## CdTe, Y$_{\mathrm{Cd}}$, growth conditions giving the lowest defect formation energy
r2SCAN+rVV10 with HSE06 band edges results
remark: further charges may be stable
formation energy with Fermi level in mid gap: 0.79 eV

## Zn$_3$Te$_2$Se (#9), Te$_{\mathrm{Zn}}$, Wyck. 4a, frac. coords. 0.03 0.42 0.02, most defect-favoring growth limit
r2SCAN+rVV10 with HSE06 band edges results
formation energy with Fermi level in mid gap: 2.23 eV

## stannite Cu2CdSiTe4 (I-42m), Cd vacancy, in the growth that favours it most
r2SCAN+rVV10 with HSE06 band edges results
remark: further charges may be stable
formation energy with Fermi level in mid gap: 0.37 eV

## AgCd$_2$AlTe$_4$ (#121), V$_{\mathrm{Ag}}$, growth conditions giving the lowest defect formation energy
r2SCAN+rVV10 with HSE06 band edges results
formation energy with Fermi level in mid gap: 0.06 eV